DFT results

crystal, space group, method, result
RbCdRhF6, Imma, r²SCAN, ⟨V_Bader⟩(Rb) 31.1 Å^3; ⟨V_Bader⟩(Cd) 14.4 Å^3; ⟨V_Bader⟩(Rh) 12.2 Å^3; ⟨V_Bader⟩(F) 15.6 Å^3
CsK₂GaSb₂ (cesium potassium gallium antimonide), "Ibam, #72", r2SCAN+rVV10, ⟨V_Bader⟩(Cs) 44.3 Å^3; ⟨V_Bader⟩(K) 25.8 Å^3; ⟨V_Bader⟩(Ga) 20.4 Å^3; ⟨V_Bader⟩(Sb) 59.3 Å^3
CaSnSe₃ (calcium tin selenide), "R3̄, #148", r2SCAN+rVV10, ⟨V_Bader⟩(Ca) 14.2 Å^3; ⟨V_Bader⟩(Sn) 17.1 Å^3; ⟨V_Bader⟩(Se) 35.2 Å^3
La-Mg-Al compound LaMgAl₄, "P6/mmm, #191", r²SCAN, ⟨V_Bader⟩(La) 24.5 Å^3; ⟨V_Bader⟩(Mg) 6.6 Å^3; ⟨V_Bader⟩(Al) 24.2 Å^3